Q: What does r²SCAN give for Cu3Ni2Sr (P6/mmm, #191)?
A: The reflectance dip wavelength is 560 nm and the reflectance at the dip minimum is 48 %.

Q: What does r²SCAN give for BiCa2F2 (I4/mmm, #139)?
A: The reflectance dip wavelength is 440 nm and the reflectance at the dip minimum is 7 %.

Q: What does r²SCAN give for Au3La2PdSi4 (P-4m2, #115)?
A: The reflectance dip wavelength is 720 nm and the reflectance at the dip minimum is 45 %.

Q: What does r²SCAN give for CNiTi3 (Cmcm, #63)?
A: The reflectance dip wavelength is 500 nm and the reflectance at the dip minimum is 44 %.

Q: What does r²SCAN give for NbV3W2 (Cmmm)?
A: The reflectance dip wavelength is 400 nm and the reflectance at the dip minimum is 54 %.

Q: What does r²SCAN give for NdZn3 (Pnma, #62)?
A: The reflectance dip wavelength is 490 nm and the reflectance at the dip minimum is 52 %.

Task: estimate the r²SCAN result for NiRu2Sc4 (R-3m, #166).
Answer: reflectance dip wavelength 460 nm and reflectance at the dip minimum 44 %

Task: estimate the r²SCAN result for Ba2HfInO6 (Fm-3m, #225).
Answer: reflectance dip wavelength 700 nm and reflectance at the dip minimum 0.0 %

Task: estimate the r²SCAN result for HIrLaP (P4/nmm, #129).
Answer: reflectance dip wavelength 460 nm and reflectance at the dip minimum 41 %

Task: estimate the r²SCAN result for BaGaPRu (P4/nmm, #129).
Answer: reflectance dip wavelength 440 nm and reflectance at the dip minimum 34 %

Task: estimate the r²SCAN result for V3W (Fm-3m, #225).
Answer: reflectance dip wavelength 420 nm and reflectance at the dip minimum 52 %

Task: estimate the r²SCAN+U result for SrNiO3 (Pm-3m).
Answer: reflectance dip wavelength 420 nm and reflectance at the dip minimum 24 %